DFT results

[r2SCAN+rVV10] Cs2K2HgBi2 (R-3m, no. 166): nearest neighbours (Hg–Bi) = 2.75 Å, nearest neighbours (K–Bi) = 3.50 Å, nearest neighbours (Cs–Hg) = 3.88 Å
[DFT (r2SCAN)] LaNiPt2Al4 (R-3m, no. 166): nearest neighbours (Ni–Al) = 2.45 Å, nearest neighbours (Pt–Al) = 2.53 Å, nearest neighbours (La–Al) = 3.21 Å
[r2SCAN+U] Fe10OF19 (P1): nearest neighbours (Fe–O) = 1.82 Å, nearest neighbours (Fe–F) = 1.97 Å
[r2SCAN+U] CoW(PO4)2 (P2_1/m, no. 11): nearest neighbours (P–O) = 1.49 Å, nearest neighbours (Co–O) = 1.97 Å, nearest neighbours (W–O) = 2.00 Å
[DFT (r2SCAN)] WNi3Pt12 (P4/mmm): nearest neighbours (Ni–Pt) = 2.70 Å, nearest neighbours (Pt–Pt) = 2.72 Å, nearest neighbours (W–Pt) = 2.74 Å
[DFT (r2SCAN)] Y4Ru3Au (P4/mmm, no. 123): nearest neighbours (Y–Ru) = 2.95 Å, nearest neighbours (Y–Au) = 3.01 Å
[r2SCAN+rVV10] Sr5Zn2Bi5 (C2/m, no. 12): nearest neighbours (Zn–Bi) = 2.71 Å, nearest neighbours (Bi–Bi) = 3.24 Å, nearest neighbours (Sr–Zn) = 3.30 Å, nearest neighbours (Sr–Bi) = 3.39 Å
[DFT (r2SCAN)] TiPt2Ga2 (Pmmn, no. 59): nearest neighbours (Ti–Pt) = 2.56 Å, nearest neighbours (Pt–Ga) = 2.57 Å
[r2SCAN+U] Fe2ScF9 (P-3m1, no. 164): nearest neighbours (Fe–F) = 1.93 Å, nearest neighbours (Sc–F) = 2.01 Å
[DFT (r2SCAN)] La2Co3 (Fdd2, no. 43): nearest neighbours (Co–Co) = 2.33 Å, nearest neighbours (La–Co) = 2.83 Å
[DFT (r2SCAN)] Sc3Rh2PdGa3 (P-62m): nearest neighbours (Pd–Ga) = 2.59 Å, nearest neighbours (Rh–Ga) = 2.63 Å, nearest neighbours (Sc–Rh) = 2.77 Å
[DFT (r2SCAN)] Li5Hg3 (Cmmm, no. 65): nearest neighbours (Li–Hg) = 2.77 Å, nearest neighbours (Li–Li) = 2.83 Å
[DFT (r2SCAN)] Nb5GaSi2 (I4/mcm): nearest neighbours (Si–Si) = 2.42 Å, nearest neighbours (Nb–Si) = 2.61 Å, nearest neighbours (Nb–Ga) = 2.76 Å
[DFT (r2SCAN)] Na3MnV3S8 (R-3m, no. 166): nearest neighbours (Mn–S) = 2.39 Å, nearest neighbours (V–S) = 2.44 Å, nearest neighbours (Na–S) = 2.83 Å
[DFT (r2SCAN)] ScHfAl (P6_3/mmc, no. 194): nearest neighbours (Sc–Al) = 2.79 Å, nearest neighbours (Hf–Hf) = 3.01 Å
[DFT (r2SCAN)] CaAg2Ga (R-3m, no. 166): nearest neighbours (Ag–Ga) = 2.70 Å, nearest neighbours (Ca–Ag) = 3.02 Å
[DFT (r2SCAN)] Y6Ga2Bi (Immm): nearest neighbours (Ga–Ga) = 2.56 Å, nearest neighbours (Y–Ga) = 2.91 Å, nearest neighbours (Y–Bi) = 3.23 Å
[r2SCAN+U] TlCo(SO4)2 (C2/m, no. 12): nearest neighbours (S–O) = 1.45 Å, nearest neighbours (Co–O) = 1.97 Å, nearest neighbours (Tl–O) = 2.96 Å
[DFT (r2SCAN)] UNiSb2 (P4/nmm, no. 129): nearest neighbours (Ni–Sb) = 2.57 Å, nearest neighbours (U–Ni) = 3.09 Å, nearest neighbours (Sb–Sb) = 3.10 Å
[r2SCAN+rVV10] CsAgWS4 (P21/m): nearest neighbours (W–S) = 2.19 Å, nearest neighbours (Ag–S) = 2.48 Å, nearest neighbours (Cs–S) = 3.47 Å
[DFT (r2SCAN)] Au3AlBi2 (Pm, no. 6): nearest neighbours (Au–Al) = 2.53 Å, nearest neighbours (Au–Bi) = 2.94 Å
[r2SCAN+rVV10] Cs3CuTeS9 (Cmce, no. 64): nearest neighbours (S–S) = 2.06 Å, nearest neighbours (Cu–S) = 2.27 Å, nearest neighbours (Te–S) = 2.34 Å, nearest neighbours (Cs–S) = 3.46 Å
[r2SCAN+rVV10] Mg2SnSiAs4 (I-4, no. 82): nearest neighbours (Si–As) = 2.35 Å, nearest neighbours (Mg–As) = 2.59 Å, nearest neighbours (Sn–As) = 2.61 Å
[r2SCAN+U+rVV10] Tl2CuBr4 (P4/mmm, no. 123): nearest neighbours (Cu–Br) = 2.43 Å, nearest neighbours (Tl–Br) = 3.38 Å
[DFT (r2SCAN)] Y2Ir3Sn5 (Cmc2_1, no. 36): nearest neighbours (Ir–Sn) = 2.62 Å, nearest neighbours (Y–Ir) = 2.86 Å, nearest neighbours (Y–Sn) = 3.12 Å
[DFT (r2SCAN)] Ca3Pt2Au (P4/mmm, no. 123): nearest neighbours (Ca–Pt) = 2.99 Å, nearest neighbours (Ca–Au) = 3.13 Å
[DFT (r2SCAN)] Zr3Pd2Al4 (C2/m, no. 12): nearest neighbours (Pd–Al) = 2.51 Å, nearest neighbours (Zr–Pd) = 2.84 Å, nearest neighbours (Zr–Al) = 2.89 Å
[DFT (r2SCAN)] YIrCu4 (F-43m): nearest neighbours (Cu–Cu) = 2.44 Å, nearest neighbours (Ir–Cu) = 2.88 Å, nearest neighbours (Y–Cu) = 2.89 Å
[DFT (r2SCAN)] Sr2Pt4Ge3P (P-4m2, no. 115): nearest neighbours (Pt–Ge) = 2.49 Å, nearest neighbours (Pt–P) = 2.49 Å, nearest neighbours (Sr–Ge) = 3.25 Å
[r2SCAN+U] RaNi4O8 (R-3m, no. 166): nearest neighbours (Ni–O) = 1.87 Å, nearest neighbours (Ra–O) = 2.76 Å
[r2SCAN+rVV10] HfGeTe (P4/nmm, no. 129): nearest neighbours (Ge–Ge) = 2.63 Å, nearest neighbours (Hf–Ge) = 2.82 Å, nearest neighbours (Hf–Te) = 2.94 Å
[DFT (r2SCAN)] Ba2NdNbO6 (Fm-3m): nearest neighbours (Nb–O) = 1.99 Å, nearest neighbours (Nd–O) = 2.32 Å, nearest neighbours (Ba–O) = 3.06 Å